crystal	space group	case	functional	remark	surface formation energy [J/m²]
U2Ti	P6/mmm	(0001) surface	r2SCAN meta-GGA	-	2.32
Cs2MnSnTe4	Fddd	(001) surface, ending in Cs over 2 Te	r²SCAN+rVV10	-	0.18
GaBN2	P3m1	(11-20) surface, 4.3 Å film	HSE06 hybrid DFT	-	1.06
SrW2O6	C2/m	(111) surface, ending in 2 O over W	r²SCAN+U	-	0.62
Cu3V2O8	P21/c	(001) surface, ending in O (out of VO) over O, V (out of VO) and Cu	r2SCAN meta-GGA	-	0.77
alpha-NaVO3	C2/c	(20-1) surface	r²SCAN+rVV10	-	0.59
(10-10)-oriented La1 Ni1 Zn1 surface	#189	no spin	r2SCAN meta-GGA	-	1.05
(101)-oriented Pd4 S1 surface	#114	top layer a half layer of Pd, then Pd	r2SCAN meta-GGA	-	1.34
(001)-oriented Cu1 Hf2 N1 surface	#63	-	DFT (PBEsol)	-	1.95
(001)-oriented B4 Ta1 W3 surface	#25	-	DFT (PBEsol)	-	3.13
(11-23)-oriented Cu1 Ta2 Zn3 surface	#194	-	r2SCAN meta-GGA	-	2.28
(100)-oriented Pd12 Ti1 surface	#204	-	r2SCAN meta-GGA	-	1.66
(111)-oriented Ag1 Ru15 Ti16 surface	#225	-	r2SCAN meta-GGA	-	2.74
Zr2Rh2Ag	P4/mbm	(100) surface, 11.2 Å film	r²SCAN+SOC	-	1.94
(110)-oriented L12 ZrIr3 surface	#221	top layer a half layer of Ir, then ZrIr	r2SCAN meta-GGA	-	2.87
(100)-oriented F4 Ir1 surface	#43	14.0 Å film	DFT (PBEsol)	-	0.60
MgAl2S4	R-3m	(0001) surface	r²SCAN+rVV10	-	0.12
NbNiGe	Pnma	(001) surface, ending in Nb over Ge	r2SCAN meta-GGA	-	2.49
Pd2SeS3	P21	(100) surface, 5.8 Å film	DFT (PBEsol)	-	0.40
Cd2InSbTe2	Imm2	(100) surface	r2SCAN meta-GGA	-	0.34
ScGa7P8	F-43m	(311) surface	r2SCAN meta-GGA	may be polar	1.05
Sc4CN	C2/m	(201) surface	r2SCAN meta-GGA	-	1.46
(100)-oriented Ge9 Si6 Sn1 surface	#216	-	r2SCAN meta-GGA	-	1.22
(0001)-oriented Ta3 W1 surface	#166	4.7 Å film	PET-MAD-S 1.6 (machine-learned potential)	-	3.22
(110)-oriented Cd1 Cu2 Ge1 Se4 surface	#31	10.4 Å film	r2SCAN meta-GGA	-	0.26
(10-11)-oriented α2-Ti3Ga surface	-	top layer TiGa, then 2 Ti	r2SCAN meta-GGA	-	2.19
(001)-oriented Nb1 P1 V1 surface	#62	top layer Nb, then P	r2SCAN meta-GGA	-	2.48
(100)-oriented Bi1 Hf1 Mg1 surface	#129	4.3 Å film	HISS+SOC	doubtful: it includes the strain energy of another functional's geometry	1.17
Nb6AlSb	Pm-3	(110) surface	r2SCAN meta-GGA	-	2.11
(0001)-oriented Al1 Na3 Nb2 O6 surface	#166	-	r2SCAN meta-GGA	may be polar	1.99
(10-10)-oriented Bi1 Ni1 O6 Te1 surface	#163	top layer Ni (out of NiTe), then 2 O, 2 O, Te (out of NiTe) and Bi2O4	r2SCAN meta-GGA	-	0.71
Nb3W	R-3m	(0001) surface, 4.6 Å film	r2SCAN meta-GGA	-	2.81